Simulation summary

## Sr₂BiF₂, (101)-oriented film, slab thickness of about 8 Å, indexed in the ordered cell, F atoms nearest the surface replaced with H
HSE06 results
remark: doubtful: this k-mesh is coarse for a metal
vacuum work function: 2.10 eV

## Fe₃Ni₃B₂ (P2₁, #4), (102) surface plane
r2SCAN results
vacuum work function: 4.68 eV